Calculated properties

compound	space group	method	result
AuSbAsI	R3m	AM05	volume of the conventional unit cell (hexagonal axes, 12 atoms) 327.1 Å³; volume per atom 27.26 Å³
CsCu2I3	Cmcm	GGA-PBE	volume of the conventional unit cell 929.3 Å³; number of atoms in the cell 24
Bi2Sb2S3Te3	P2/m	rVV10	volume of the conventional unit cell 308.6 Å³; number of atoms in the cell 10
ScAl4Sb5	I-4	GGA-PBEsol	volume of the conventional unit cell 607.0 Å³; number of formula units Z 2
potassium lithium bismuth arsenide K2Li4BiAs	Pmm2	PBEsol+D3(BJ)	volume of the conventional unit cell (8 atoms) 188.7 Å³; volume per atom 23.59 Å³
Ni2Pd4AgAu3 intermetallic	P4mm	r2SCAN+rVV10	volume of the conventional unit cell (Z = 1) 148.2 Å³
samarium uranium nitride SmUN2	P4/mmm	r²SCAN	volume of the conventional unit cell (Z = 1) 61.68 Å³; volume per atom 15.42 Å³
TaC	R-3m	r²SCAN	volume of the conventional unit cell (hexagonal axes) 199.6 Å³; number of atoms in the cell 18
lanthanum yttrium oxide La4Y2O9	P21/c	r²SCAN	volume of the conventional unit cell (60 atoms) 957.6 Å³; volume per atom 15.96 Å³
sodium copper sulfide NaCu3S2	P-3m1	GGA-PBEsol	volume of the conventional unit cell (Z = 1) 120.3 Å³; volume per atom 20.05 Å³
potassium calcium platinum boride KCaPt6B2	P6/mmm	r2SCAN+rVV10	volume of the conventional unit cell 153.2 Å³; number of formula units Z 1; volume per atom 15.32 Å³
Cs2Ag2La2BrCl9	C2	r²SCAN	volume of the conventional unit cell 936.0 Å³; number of atoms in the cell 32
body-centered cubic trisilver phosphate	-	r2SCAN+D4	volume of the conventional unit cell 215.0 Å³; number of formula units Z 2
gold chromium oxide Au2CrO4	I41/a	GGA-PBE	volume of the conventional unit cell 1884 Å³; number of atoms in the cell 28; volume per atom 67.28 Å³
cesium gadolinium mercury selenide CsGdHgSe3	Cmcm	vdW-DF2	volume of the conventional unit cell 848.4 Å³; number of atoms in the cell 24
BeZn4Se4Te	Cm	PET-OMAD-S (machine-learned potential)	volume of the conventional unit cell 443.8 Å³; number of atoms in the cell 20
Co2Cu3Ni3 intermetallic	Pm	PET-OMat-S (machine-learned potential)	volume of the conventional unit cell (8 atoms) 89.16 Å³
cesium titanium fluoride CsTi2F7	P4/mmm	r²SCAN	volume of the conventional unit cell (20 atoms) 338.2 Å³
cesium bismuth cobalt bromide CsBiCo2Br8	R-3	r2SCAN+U+rVV10	volume of the conventional unit cell (hexagonal axes, Z = 3) 1162 Å³
hafnium tin oxide Hf5Sn3O	P63/mcm	r²SCAN	volume of the conventional unit cell 342.5 Å³; number of formula units Z 2
eta-AuSn4	Ccce	r²SCAN	volume of the conventional unit cell 510.7 Å³; number of formula units Z 4; volume per atom 25.54 Å³
CoAlF5	Immm	MACE-MPA-0 (machine-learned potential)	volume of the conventional unit cell (14 atoms) 167.9 Å³; volume per atom 11.99 Å³
hafnium niobium silicide Hf2Nb3Si4	P41212	r²SCAN	volume of the conventional unit cell (Z = 4) 590.4 Å³
HfNbN	P4/nmm	r²SCAN	volume of the conventional unit cell 84.30 Å³; number of atoms in the cell 6; volume per atom 14.05 Å³